Calculated properties

AlPSe4 (C2/c) by r²SCAN+rVV10 -> energy above the hull (EAH) 18 meV atom⁻¹, cohesive energy of the solid 3.47 eV per atom, calculated density 3.70 g/cm3
CaZn2Sb2 (Amm2), point defect Si(Sb) (8-fold site), substituted fraction x = 1/12 by r²SCAN -> lattice parameter a 4.299 Å, lattice constant b 4.249 Å, lattice constant c 13.91 Å, avg. dopant–NN distance (8 neighbors) 2.841 Å, volume change per atom -1.774 %
Gd2Si2O7 (P-1) by r²SCAN -> elastic constant C11 232 GPa, elastic constant C12 84.2 GPa, elastic constant C13 110 GPa, elastic constant C22 261 GPa, elastic constant C23 71.4 GPa, elastic constant C33 217 GPa
LiFeF6 (R-3), under +1.8% shear between [0001] and [11-20] by r²SCAN -> lowest optical-branch frequency at the BZ center (negative for an imaginary mode) 109.7 cm^-1
Ti5TaC5 (C2/m) by r²SCAN -> ratio of absorption cross-section to particle volume for a small sphere suspended in water at wavelengths of 400 to 700 nm 14 μm²/μm³, ratio of absorption cross-section to particle volume for a small sphere suspended in water at wavelengths of 700 to 1350 nm 5.2 μm²/μm³
ThPaV2O8 (I-4) by r²SCAN+U -> net magnetization 0.23 T
SnSi2As3 (C2/m) by optB86b-vdW -> interlayer slip barrier per unit area 2.33 meV/Å², sliding barrier ΔE_slide (larger value if there are two inequivalent gaps) 2.33 meV/Å²
La2Cu3GaGe4 (P-4m2) by r²SCAN -> nearest-neighbour bond length d(Cu–Ge) 2.41 Å, nearest-neighbour bond length d(Ga–Ge) 2.57 Å, nearest-neighbour bond length d(La–Ge) 3.24 Å